DFT results

K₂AgZnBr₅ (space group Cmc2₁, no. 36); r2SCAN+rVV10; field gradient Vzz (Ag) 4.04 ×10²¹ V/m²; field gradient's asymmetry (Ag) 0.24; field gradient Vzz (Zn) -1.55 ×10²¹ V/m²; field gradient's asymmetry (Zn) 0.29; quadrupole coupling size (Zn) 4.56 MHz; highest NQR line (Zn) 1.35 MHz
Pt2SnBi (space group P-6m2), (11-20) surface, 8.5 Å film; HSE12s (remark: doubtful: it includes the strain energy of another functional's geometry); surface energy 0.89 J/m²